Formula & Symmetry & System & lab value & Method & Remark & Result \\
\hline
Na$_6$SeO$_6$ & R-3, rhombohedral & - & - & r²SCAN & - & zz component of the O electric-field-gradient tensor in its principal axis system 16.6 ×10²¹ V/m²; (V$_{xx}$ − V$_{yy}$)/V$_{zz}$ at the O site 0.08; O quadrupolar coupling constant C$_Q$ (absolute value) 10.2 MHz; highest pure quadrupole resonance frequency of oxygen 3.07 MHz \\
TlIn$_2$F$_7$ (thallium indium fluoride) & Cmmm, orthorhombic & - & - & r2SCAN shifted to the HSE06 gap & - & long-wavelength index of refraction 1.62; electronic dielectric constant 2.62; RI at 589 nm 1.64; long-wavelength Δn 0.009; birefringence at a wavelength of 589 nm 0.012; Abbe's number 43 \\
perovskite strontium tantalum oxynitride & - & electrons as charge carriers & - & r2SCAN+SOC & The undoped crystal's own electrons and holes change the coefficient by 10 μV/K or more up to 10¹⁸ per cm³ at 900 K, and the second set's often at heavier doping and lower temperature too. Those values hang on the gap, and on giving electrons and holes the same relaxation time. r2SCAN usually makes a gap too narrow. HSE06 gives these bands a gap of 1.94 eV & S at carrier concentration 1e+18 cm⁻³ and T = 900 K -681 μV/K; S at carrier concentration 1e+19 cm⁻³ and T = 900 K -508 μV/K; S at carrier concentration 1e+20 cm⁻³ and T = 900 K -314 μV/K; S at carrier concentration 1e+21 cm⁻³ and T = 900 K -134 μV/K \\
Ga3AlNP3 & R3m & - & - & PET-MAD-S 1.6 (machine-learned potential) & - & elastic stiffness constant C$_{44}$ 49.94 GPa; ν (Hill average) 0.261; empirical-model Hv 8.071 GPa; aggregate compressional wave velocity V$_P$ 6.463 km/s; v$_t$ (polycrystal) 3.675 km/s; Debye temperature Θ$_D$ from the average sound velocity 464.1 K \\
Co$_{14}$Fe$_{65}$Ga$_{11}$Ta$_{10}$ metallic glass & - & - & - & r²SCAN & a learned potential made the glass & mass density ρ$_m$ 9.192 g/cm³; ⟨CN⟩ 12.625; average bond distance 2.628 Å; formation energy relative to the pure elements 0.054 eV/atom \\
Cd$_2$STe & Pmn2$_1$, orthorhombic & - & - & DD-PBE0 & - & computed band-gap energy 1.25 eV \\
Ta-Ni-Pd-Al compound TaNi$_3$Pd$_3$Al & Fmm2, orthorhombic & - & - & r²SCAN & - & cell volume per atom 13.3 Å3/atom \\
BaAgInSe3 & P21/m & - & - & r2SCAN+SOC & The undoped crystal's own electrons and holes change the coefficient by 10 μV/K or more up to 10¹⁸ per cm³ at 900 K, and the second set's often at heavier doping and lower temperature too. Those values hang on the gap, and on giving electrons and holes the same relaxation time. r2SCAN usually makes a gap too narrow. HSE06 gives these bands a gap of 1.30 eV & undoped Seebeck coefficient α at 600 K (scattering rate ∝ DOS) -760 μV/K; undoped Seebeck coefficient α at 900 K (scattering rate ∝ DOS) -502 μV/K \\
AZTS & I-42m, tetragonal & - & - & r²SCAN & - & computed smallest direct gap 0.66 eV \\
KPaVO5 & C2/c & - & - & r2SCAN shifted to the HSE06 gap & - & computed offset of the absorption onset above the band gap 0.16 eV; direct absorption edge (α = 10 μm⁻¹) 2.47 eV; absorption coefficient at 589 nm from direct transitions 0.00 per μm; theoretical maximum power conversion efficiency of a 0.5 μm thick solar cell from direct absorption 12.2 % \\
SrRhAsO$_6$ & P312, trigonal & - & - & r²SCAN & - & density-of-states mass of conduction electrons 12 m0; 300 K effective density of conduction-band states N$_C$ 1.1e+21 per cm³; energy distance to the next-lowest conduction band with the same spin orientation 0.10 eV; effective hole mass 2.0 m0; hole density-of-states effective mass 3.6 m0; effective density of states at the valence band edge at room temperature 1.7e+20 per cm³ \\
Tl$_2$SnAs$_2$Se$_6$ & P-3, trigonal & - & - & r2SCAN+rVV10 & - & cell volume per atom 28.3 Å3/atom \\
TlSc$_3$(BO$_3$)$_4$ & R32, rhombohedral & - & - & r²SCAN & - & mean atoms-in-molecules (AIM) basin volume for Tl 16.7 Å3; mean atoms-in-molecules (AIM) basin volume for Sc 8.4 Å3; mean atoms-in-molecules (AIM) basin volume for B 1.5 Å3; mean atoms-in-molecules (AIM) basin volume for O 14.0 Å3 \\
Pd-Cd-In compound PdCd$_2$In & P6$_3$/mmc, hexagonal & - & - & r²SCAN & - & zz component of the In electric-field-gradient tensor in its principal axis system 22.5 ×10²¹ V/m²; (V$_{xx}$ − V$_{yy}$)/V$_{zz}$ at the In site 0.00; In quadrupolar coupling constant C$_Q$ (absolute value) 420 MHz; highest pure quadrupole resonance frequency of indium 70.0 MHz \\
Nb$_2$Se$_9$ (niobium selenide) & P-1, triclinic & P$_{Se}$ defect, crystallographic site 2i, (x, y, z) = (0.08, 0.84, 0.17) & - & r2SCAN+rVV10 with HSE06 band edges & - & trap level E$_t$ − E$_v$ (0/+1) 0.15 eV; trap depth E$_c$ − E$_t$ (0/+1) 1.33 eV; trap level E$_t$ − E$_v$ (-1/0) 0.83 eV; trap depth E$_c$ − E$_t$ (-1/0) 0.65 eV \\
SrLaNiRuO$_6$ & Cm, monoclinic & - & - & r²SCAN & - & mass per unit volume 6.64 g/cm³; energy above the lowest-energy combination of other phases -23 meV/atom; atomisation energy per atom 5.69 eV/atom \\
wurtz-stannite AgCd$_2$GaS$_4$ & - & - & density = 4.726 g/cm³ (orthorhombic, X-ray density) & r²SCAN & - & shear elastic modulus 18.6 GPa; Young modulus 50.8 GPa; ν 0.37; mass per unit volume 4.69 g/cm³; bulk modulus 62.7 GPa; elastic anisotropy index Aᵁ 0.20 \\
LiCaP (lithium calcium phosphide) & P-62m, hexagonal & - & - & PET-MAD-S 1.6+D3(BJ) (machine-learned potential) & - & elastic stiffness constant C$_{44}$ 51.53 GPa; ν (Hill average) 0.174; aggregate compressional wave velocity V$_P$ 6.938 km/s; v$_t$ (polycrystal) 4.358 km/s; Debye temperature Θ$_D$ from the average sound velocity 535.3 K \\
Pb$_4$GeSn$_3$ & P-43m, cubic & - & - & HSE06 & - & cell volume per atom 36.7 Å3/atom \\
Ag-In-Ga compound AgIn$_4$Ga & I4/mcm, tetragonal & - & - & r²SCAN & - & ε$_2$^inter(0.5 eV) 150; ε$_2$^inter(0.75 eV) 103; ε$_2$^inter(1 eV) 89; ε$_2$^inter(1.25 eV) 71; ε$_2$^inter(1.5 eV) 47; ε$_2$^inter(2 eV) 22 \\
Rh6Ge2Si & P-62m & - & - & r²SCAN & - & unscreened Drude plasma energy 2.71 eV; unscreened plasma energy (minimum over polarisation directions) 2.28 eV; lowest plasmon energy 22.50 eV; −Re(ε)/Im(ε) at a wavelength of 633 nm 0.37; solar absorptance at zero transmittance 39 %; T$_{lum}$ (film thickness 10 nm) 24 % \\
C$_{18}$H$_{12}$Cl$_4$ & P2$_1$/c, monoclinic & - & - & r2SCAN+rVV10 & - & mean Bader effective charge Q$_B$ of C 0.01 e; mean Bader effective charge Q$_B$ of H 0.07 e; mean Bader effective charge Q$_B$ of Cl -0.25 e \\
C$_{19}$H$_{14}$N$_4$OS & P-1, triclinic & - & - & r2SCAN+rVV10 & - & S quadrupolar coupling constant C$_Q$ (absolute value) 37.8 MHz; highest pure quadrupole resonance frequency of sulfur 20.9 MHz \\
YInS$_2$ (yttrium indium sulfide) & R-3m, rhombohedral & - & - & a search for surface states (r2SCAN+rVV10) & - & surface band gap (semilocal DFT) 1.21 eV \\